First-principles data

[PBEsol] Si2GeS6 (#5): average distance from Si to its 4 nearest neighbors = 2.145 Å, average distance from Ge to its 4 nearest neighbors = 2.244 Å